- C15 YIr2 (space group Fd-3m): r²SCAN+D4 cell volume V 425.0 Å³, number of atoms in the cell 24
- HgScOSe (space group C2/m): WC cell volume V 291.9 Å³, number of atoms in the cell 16, volume per atom 18.25 Å³